{"formula": "BiCdCsBr6", "sg": "P312", "xc": "PET-OMAD-S (machine-learned potential)", "cell volume V (9 atoms) [Å³]": 364.3}
{"formula": "pyromorphite (Pb5P3O12Cl)", "xc": "revPBE", "unit cell volume (Z = 2) [Å³]": 697.6, "volume per atom [Å³]": 16.61}
{"formula": "hcp Mg", "xc": "TPSS", "cell volume V (2 atoms) [Å³]": 45.50, "volume per atom [Å³]": 22.75}
{"formula": "SnAgAu2", "sg": "P-6m2", "xc": "PBE", "volume of the conventional unit cell (4 atoms) [Å³]": 89.79, "volume per atom [Å³]": 22.45}